At the r²SCAN level, CoSbTe (P2/m, monoclinic) shows an energy above hull of 42 meV/atom, a cohesive energy of 3.32 eV/atom, a states at Fermi level of 0.22 per eV per atom, an unenhanced Sommerfeld coefficient of 1.59 mJ/(mol K²), a density of 8.14 g/cm³ and a formation energy with spin-orbit coupling of -0.131 eV/atom. When CoSbTe (marcasite type, Pnnm) is measured, the density is 8.11 g/cm³ (298 K, X-ray density).
According to r²SCAN, WIr5 (Cmmm, orthorhombic) has an energy above hull of 10 meV/atom, a cohesive energy of 7.50 eV/atom, a states at Fermi level of 0.60 per eV per atom, an unenhanced Sommerfeld coefficient of 8.52 mJ/(mol K²), a density of 21.96 g/cm³ and a formation energy with spin-orbit coupling of -0.231 eV/atom.
According to r²SCAN, Cs3Ca4F12 (Im-3m, cubic) has an energy above hull of 80 meV/atom, a cohesive energy of 4.65 eV/atom, a states at Fermi level of 0.87 per eV per atom, an unenhanced Sommerfeld coefficient of 39.1 mJ/(mol K²) and a density of 3.54 g/cm³.
At the r²SCAN level, La2Pd3ZnGa4 (P-4m2, tetragonal) shows an energy above hull of 21 meV/atom, a cohesive energy of 4.09 eV/atom, a states at Fermi level of 0.69 per eV per atom, an unenhanced Sommerfeld coefficient of 16.2 mJ/(mol K²) and a density of 7.95 g/cm³.
According to r²SCAN, YPt6Ga (P4/mmm, tetragonal) has an energy above hull of 17 meV/atom, a cohesive energy of 5.88 eV/atom, a states at Fermi level of 0.69 per eV per atom, an unenhanced Sommerfeld coefficient of 13.04 mJ/(mol K²), a density of 17.15 g/cm³ and a formation energy with spin-orbit coupling of -0.711 eV/atom.
At the r²SCAN level, Mg5Pd4In4 (I4/m, tetragonal) shows an energy above hull of 56 meV/atom, a cohesive energy of 3.12 eV/atom, a states at Fermi level of 0.29 per eV per atom, an unenhanced Sommerfeld coefficient of 8.8 mJ/(mol K²) and a density of 6.66 g/cm³.
According to r²SCAN, Ce2ONTe (I-4m2, tetragonal) has an energy above hull of 10 meV/atom, a cohesive energy of 6.06 eV/atom, a states at Fermi level of 1.34 per eV per atom, an unenhanced Sommerfeld coefficient of 15.80 mJ/(mol K²), a density of 6.97 g/cm³ and a formation energy with spin-orbit coupling of -2.495 eV/atom.
At the r²SCAN level, Sc3Au2Ga4 (C2/m, monoclinic) shows an energy above hull of 16 meV/atom, a cohesive energy of 4.11 eV/atom, a states at Fermi level of 0.43 per eV per atom, an unenhanced Sommerfeld coefficient of 9.00 mJ/(mol K²), a density of 8.20 g/cm³ and a formation energy with spin-orbit coupling of -0.759 eV/atom.